Cu2AgZn6 (C2/m)
functional: r2SCAN
electrons per atom (filled shells, Cu 3d): 9.8
band centre from the Fermi level (filled shells, Cu 3d): -3.46 eV
electrons per atom (filled shells, Ag 4d): 9.9
band centre from the Fermi level (filled shells, Ag 4d): -5.40 eV
electrons per atom (filled shells, Zn 3d): 10
band centre from the Fermi level (filled shells, Zn 3d): -8.02 eV

Hf2RhAu3 (P4mm), +1% uniaxial strain along [110]
functional: SevenNet-0 (machine-learned potential)
lowest optical phonon at the zone centre (negative if imaginary): 44.86 cm⁻¹